Calculated properties

Calculations on tetragonal AuNi$_2$MgN (P4/mmm) with SG4 yield a bulk modulus B$_0$ of 172 GPa.
Calculations on Ti3Ni2Ga3 (P-62m) with r²SCAN yield a bulk modulus B$_0$ of 145 GPa.
Calculations on tetragonal SnGa$_2$BeP$_4$ (I-42m) with r²SCAN yield a bulk modulus B$_0$ of 83 GPa.
With r²SCAN, we obtain for Ni5AlSe8 (F-43m) a bulk modulus B$_0$ of 82 GPa.
With r²SCAN+rVV10, we obtain for orthorhombic Al$_2$ZnGeSb$_4$ (Pmn2$_1$) a bulk modulus B$_0$ of 56 GPa.
Calculations on NiCr3(SO4)6 (R3) with r²SCAN+U yield a bulk modulus B$_0$ of 61 GPa.
Calculations on cubic SnSc$_3$B (Pm-3m) with r²SCAN yield a bulk modulus B$_0$ of 88 GPa.
Calculations on tetragonal Ru$_2$YGeSi (I4mm) with HSE06 yield a bulk modulus B$_0$ of 156 GPa.
With r²SCAN+rVV10, we obtain for SrSn3Se4 (Cmmm) a bulk modulus B$_0$ of 53 GPa.
Calculations on orthorhombic CrMg$_{14}$CaO$_{16}$ (Pmmm) with r²SCAN+U yield a bulk modulus B$_0$ of 161 GPa.
Calculations on tetragonal Al$_2$AgCa$_5$ (I4/mcm) with r²SCAN yield a bulk modulus B$_0$ of 29 GPa.
Calculations on PdAu2Sn4 (C2/m) with PBEsol yield a bulk modulus B$_0$ of 83 GPa.
With r²SCAN, we obtain for hcp rhenium (P6$_3$/mmc) a bulk modulus B$_0$ of 388 GPa. As measured, it has a bulk modulus of 372 GPa (hcp).
Calculations on tetragonal Nb$_5$S$_2$ (I4/mmm) with r²SCAN+D4 yield a bulk modulus B$_0$ of 102 GPa.
Calculations on tetragonal BiIn$_8$Ca$_2$ (P4/mmm) with r²SCAN yield a bulk modulus B$_0$ of 40 GPa.
With r²SCAN, we obtain for monoclinic V$_5$O$_6$ (C2/m) a bulk modulus B$_0$ of 187 GPa.
With r²SCAN, we obtain for La3Cu2Ag4 (C2/m) a bulk modulus B$_0$ of 64 GPa.
Calculations on monoclinic PdGeSe$_3$ (C2/m) with r²SCAN+rVV10 yield a bulk modulus B$_0$ of 27 GPa.
With r²SCAN, we obtain for Y5CS5 (C2/m) a bulk modulus B$_0$ of 85 GPa.
Calculations on tetragonal Pt$_3$RhY$_2$Si$_4$ (P-4m2) with r²SCAN yield a bulk modulus B$_0$ of 172 GPa.
With r²SCAN, we obtain for melilite-type ZnBa$_2$Ge$_2$O$_7$ a bulk modulus B$_0$ of 84 GPa.
With r²SCAN, we obtain for hexagonal Cr$_3$Hf$_2$Si (P6$_3$/mmc) a bulk modulus B$_0$ of 130 GPa.
With r²SCAN, we obtain for Hf5Mn4Zn (P4/mmm) a bulk modulus B$_0$ of 116 GPa.
Calculations on hexagonal Pb$_3$Zr$_5$P (P6$_3$/mcm) with r²SCAN yield a bulk modulus B$_0$ of 109 GPa.